Computed values

CdMg2O3 (P-3m1) / HSE06 / volume of the conventional unit cell (6 atoms) 63.18 Å³